First-principles data

With r2SCAN with spin–orbit coupling, we obtain for NiCoSc in No. 74 a theoretical maximum energy product of 19 kJ/m³ and a spin-only saturation magnetization μ₀M_s of 0.31 T.

Calculations on Fe₂MgCuBa₂F₁₄ in No. 15 with r2SCAN+U yield a Cu quadrupolar coupling constant CQ (absolute value) of 122 MHz, a position of the highest-frequency peak in the copper NQR spectrum of 63.5 MHz, a main component Vzz of the EFG tensor at Mg of 1.25 ×10²¹ V/m², an EFG asymmetry parameter η at the Mg site of 0.31, a Mg quadrupolar coupling constant CQ (absolute value) of 6.04 MHz and a position of the highest-frequency peak in the magnesium NQR spectrum of 1.78 MHz.

With DFT-r2SCAN, we obtain for Ce4CNCl2 in P2/m a volume per atom of 21 Å³ per atom.

When unstrained WC (P-6m2) is measured, the band gap is 0 eV (a metal, no gap). With DFT-PBEsol, we obtain for hexagonal WC in P-6m2 (-3% uniaxial strain along [11-20]) a calculated band gap of 0.0 eV.

Calculations on La₂OTe₂ in No. 72 (fixed La₂OSe₂ cell) with DFT-HSE06 yield a calculated band gap of 0.3 eV.

With r2SCAN+rVV10, we obtain for InAuTe₂ in No. 60 a tellurium 5s band centre (filled states only, valence band top at zero) of -10.77 eV, an electron occupation of the 5p subshell per tellurium atom of 4.3 and a tellurium 5p band centre (filled states only, valence band top at zero) of -2.34 eV.

With r2SCAN+rVV10, we obtain for the (001) surface of PrYbSe3 in Cmcm (ending in Se over Yb) a work function of 5.6 eV.

Calculations on Ir₂SrBaSi₂ in No. 99 with r2SCAN+rVV10 yield a volume per atom of 26 Å³ per atom.